- NbVSe5 [C2]: HSE12s calculated band gap 0.00 eV
- AlNiLa3Se7 [P63, No. 173]: r2SCAN calculated band gap 1.40 eV
- TiMoCAs [P-6m2]: r2SCAN calculated band gap 0.00 eV
- RbNaHfCl6 [P-31c]: HSE06 calculated band gap 5.82 eV
- Ba4S [Pm-3m, No. 221]: r2SCAN+rVV10 calculated band gap 0.00 eV
- CrAl16Pb7Se16S16 [P2, No. 3]: HSEsol calculated band gap 2.65 eV
- Pu2CsO8 [P1, No. 1]: HSE06 calculated band gap 2.35 eV
- Al2B3N5 [I-4m2, No. 119], -1% biaxial strain in the (100) plane: PBEsol calculated band gap 2.29 eV
- Np2MnNiS5 [Cmc21, No. 36]: HSE06 calculated band gap 0.95 eV
- Cs4ZnPbBi2Te2 [Pccm]: HSE06 calculated band gap 0.68 eV
- VHf15O32 [P1, No. 1]: HSE06 calculated band gap 3.34 eV
- ordered Hf0.25Ti0.5Zr0.25N [P3m1, No. 156], on the lattice of HfTi2MoN4: HISS calculated band gap 0.00 eV
- wurtzite indium(III) nitride [P63mc, No. 186], -2.4% uniaxial strain along [11-20], other dimensions held: HSE06 calculated band gap 0.75 eV; vs experiment: unstrained InN (P63mc): band gap 0.67 eV (direct)
- GaAlS2Te [Imm2, No. 44], 1 + 1 superlattice: r2SCAN+rVV10 calculated band gap 2.33 eV
- Mg2Ag2Au5 [P-1]: r2SCAN calculated band gap 0.00 eV
- Ca2Pd2Sn3Pb [Cm], on the lattice of Ca2Pd2Sn3Ge: LDA calculated band gap 0.00 eV